Calculations on Mn<sub>4</sub>CoNi<sub>3</sub> (space group Fmm2, no. 42) with DFT-PBEsol yield a net magnetic moment of 0.00 μB/formula unit. With r2SCAN+rVV10, we obtain for Tl<sub>2</sub>SrSnTe<sub>4</sub> (space group I-42m, no. 121) a net magnetic moment of 0.00 μB/formula unit. With r2SCAN+rVV10, we obtain for GeAs<sub>2</sub>Te (space group R-3m, no. 166) a net magnetic moment of 0.00 μB/formula unit. With DFT-r2SCAN, we obtain for Yb2Sn2O7 (space group Fd-3m) a net magnetic moment of 2.00 μB/formula unit. With DFT-r2SCAN, we obtain for SrZnSn5 (space group P1) a net magnetic moment of 0.00 μB/formula unit. Calculations on HfCo<sub>5</sub> (space group Cmmm, no. 65) with HSEsol yield a net magnetic moment of 7.24 μB/formula unit. Calculations on Ca<sub>2</sub>IrC<sub>2</sub> (space group Pnma, no. 62) with DFT-r2SCAN yield a net magnetic moment of 0.00 μB/formula unit. Calculations on Pa<sub>6</sub>Rh<sub>16</sub>Si<sub>7</sub> (space group Fm-3m, no. 225) with DFT-r2SCAN yield a net magnetic moment of 0.00 μB/formula unit.